Simulation summary

We ran BEEF-vdW on a neutral Nb-site vacancy (V_Nb) (site 1 of 2) in TaNb4C5 (#166) (40-atom supercell, referenced to the pure elements) (remark: doubtful: it includes the strain energy of another functional's geometry) and found that its formation energy is 4.37 eV.